r2SCAN gives NbVO4 (space group P-4m2) a ρ of 5.750 g/cm³, an avg. NN distance r_NN of 1.974 Å, a lattice constant a of 3.438 Å, a cell length c of 5.079 Å and an average distance from the V site to its 4 nearest neighbors of 1.992 Å.
r2SCAN gives a (110) slab of LiNa3P2O7 (space group C2221) (terminated by Na over O (out of LiO), Li (out of LiO), O and NaPO) an occupied surface-state energy relative to the VBM of 0.38 eV, a depth of empty surface states below the conduction band minimum of 0.77 eV and a scalar surface stress ½ Tr f (positive if tensile) of -0.4 N/m.
r2SCAN gives Zn5PtIr (space group P4/mmm) a real relative permittivity (n² − k²) at 633 nm of -8.6 and an ε″(633 nm) of 19.
r2SCAN gives Y5Lu11O24 (space group P1) a calculated VBM–CBM gap of 4.21 eV.
HSE06 with spin–orbit coupling predicts that electrons in Ca2Mg(PO4)2·2H2O (space group P-1) has a Seebeck coefficient S at T = 900 K and doping concentration 1e+18 cm⁻³ of -542 μV/K, a Seebeck coefficient S at T = 900 K and doping concentration 1e+19 cm⁻³ of -345 μV/K and a Seebeck coefficient S at T = 900 K and doping concentration 1e+20 cm⁻³ of -162 μV/K.
r²SCAN+rVV10 gives CdMgTl2Br6 (space group R-3) a conduction-band effective mass parallel to the ab plane of 0.58 m0 and an effective mass of electrons along the crystallographic c axis of 0.41 m0.
r2SCAN gives Cu4PtY (space group F-43m) a per-atom electron population of the occupied Y(4d) states of 2.4, a normalized first moment of the occupied Y 4d projected density of states about E_F of -2.99 eV, a per-atom electron population of the occupied Pt(5d) states of 9.2, a normalized first moment of the occupied Pt 5d projected density of states about E_F of -2.93 eV, a per-atom electron population of the occupied Cu(3d) states of 9.7 and a normalized first moment of the occupied Cu 3d projected density of states about E_F of -3.14 eV.
MACE-MPA-0 (machine-learned potential) predicts that Cu4Ti3Si2 (space group P-62m) has an elastic stiffness coefficient c44 of 91.37 GPa, a Poisson's ratio (Hill) of 0.305, a longitudinal sound velocity v_l (polycrystalline) of 6.095 km s⁻¹, a S-wave velocity of the polycrystalline material of 3.227 km s⁻¹ and a Debye temperature from elastic constants of 446.7 K.
r²SCAN+rVV10 gives C22H24N4O10 (space group P-1) an effective electron mass at 16° to the [1−10] direction of 0.74 m0 and an effective electron mass at 13° to the [110] direction of 3.9 m0.
HSE06 gives ruthenium-site silver (AgRu) in RuTa2Si2 (space group C2/m) (1-in-6 replacement) (remark: doubtful: it includes the strain energy of another functional's geometry) a substitutional energy of 4.38 eV.
r2SCAN gives Sr2HgO2Br2 (space group C2/m) a frequency of the lowest Γ-point optical mode (negative values denote imaginary frequencies) of 56.70 cm-1, a mean high-frequency relative permittivity of 3.632 and an isotropically averaged refractive index n(λ → ∞) of 1.906.
r2SCAN gives a (10-11) slab of Al9Fe3Si (space group P63/mmc) (terminated by 2 Al over Fe2Si) a WF of 4.34 eV.
r2SCAN gives AuYO2 (space group R-3m) a mean high-frequency relative permittivity of 5.121, an isotropically averaged refractive index n(λ → ∞) of 2.263 and an optical anisotropy Δn (n_e − n_o) of -0.108.
r2SCAN gives the 119Sn Mössbauer spectrum of SnPt2Y (space group P63/mmc) a Sn IS vs. CaSnO3 or SnO2 of 1.49 mm/s, a ΔE_Q(Sn) of -1.39 mm/s, an EFG V_zz (Sn) of 16.8 ×10²¹ V/m² and a (V_xx − V_yy)/V_zz at the Sn site of 0.00.
r²SCAN+rVV10 predicts that Bi5SnLa2 (space group Cmmm) has a nearest-neighbour La–Bi distance of 3.43 Å, a smallest bismuth–bismuth separation d_min of 3.46 Å and a nearest-neighbour Sn–Bi distance of 3.46 Å.
r2SCAN gives BaSrSn (space group Pnma) a net magnetic moment μ of 0.00 μ_B/atom.
r2SCAN predicts that AgMg3 (space group P63/mmc) has an average atomic basin volume of magnesium from Bader analysis of 8.9 Å^3 and an average atomic basin volume of silver from Bader analysis of 52.4 Å^3.
r2SCAN predicts that a dilute Ba solute in alpha-MoSi2 (space group I4/mmm) (remark: it replaces Si) has an E_sol at the solubility limit of 7.14 eV and a volume change ΔV of 20.6 Å³ per solute atom.
r2SCAN predicts that Ir2TaSc (space group P4/mmm) has a C11 of 313 GPa, a C12 of 165 GPa, a C13 of 149 GPa, a C33 of 313 GPa, a C44 of 95.0 GPa and a C66 of 75.1 GPa.
vdW-DF3-opt2 predicts that Rb3ClBr2 (space group P-3m1) has a calculated VBM–CBM gap of 4.20 eV.
r²SCAN+U predicts that lead nickelate (space group R3c) has an energy above the convex hull of 0.0 meV/atom, a ρ of 8.81 g/cm³ and a formation energy E_f calculated with spin–orbit coupling (SOC) of -1.100 eV atom⁻¹.
r2SCAN predicts that Ga3CuCa2P4 (space group R3m) has a ρ of 3.93 g/cm³, a signed distance to the hull of all other phases (positive above) of 20 meV/atom and an atomization energy per atom of 3.80 eV atom⁻¹.
LDA predicts that the neutral antimony vacancy (VSb) in AgSbSe3 (space group C2/m) (30 atoms/cell) has an electronic DOS in a window of about ±0.4 eV centered on the Fermi energy of 0.479 states/eV per atom.
r2SCAN predicts that VCuIn2S4 (space group Amm2) has a V/N of 22.6 Å3/atom.
r²SCAN+D3(BJ) predicts that C6H16O4P2 (space group P-1) (at 8 GPa) (remark: doubtful: the cell isn't fully relaxed) has an electron band mass of 0.99 m0.
r2SCAN gives PuO2H2Cl (space group P21/m) a calculated VBM–CBM gap of 0.77 eV.
r²SCAN+rVV10 gives Bi3Ca7O2 (space group Cmmm) a calculated VBM–CBM gap of 0.00 eV.
r²SCAN+rVV10 gives 2H-WTe2 (space group P63/mmc) a max. Γ phonon freq. (computed cell) of 247.0 cm-1.
LDA predicts that NiFeAs (space group P-62m) (remark: not the ground state) has a net magnetic moment μ of 0.80 μ_B/atom.
r²SCAN+rVV10 shifted to the HSE06 gap gives HgCs2O2 (space group I4/mmm) a n_∞ of 1.84, an ε_inf of 3.39, a n(589 nm) of 1.89, a birefringence in the long-wavelength limit of 0.302, a Δn(589 nm) of 0.353 and a ν_d of 23.
r²SCAN and r²SCAN+rVV10 predicts that SbSiTe3 (space group R-3) has a wavenumber of the highest-lying longitudinal polar phonon of 352 cm-1.
r²SCAN+rVV10 predicts that a (10-1) slab of BiIn3Te (space group P21/m) (terminated by In over In and Bi) has an out-of-plane displacement of outer indium atoms (positive away from the slab centre) of -0.14 Å.